First-principles data

1. NaPt4S8 (#166): r²SCAN unit-cell volume (hexagonal axes) 886.5 Å³, number of atoms in the cell 39
2. ordered Hf0.5Zr0.5S2 (#166): r2SCAN+rVV10 unit-cell volume (hexagonal axes, 18 atoms) 343.1 Å³
3. Ga5N4As (I-4m2): HSE unit-cell volume (20 atoms) 264.5 Å³, volume per atom 13.22 Å³
4. GeSi5 (#21): GGA-PBEsol unit-cell volume 490.7 Å³, number of formula units Z 4